First-principles data

ReLi2O4 (space group I4_1md) / r²SCAN / magnetic moment per formula unit 1.00 μB
RuV2Ti (space group F-43m) / r²SCAN / magnetic moment per formula unit 1.6 μB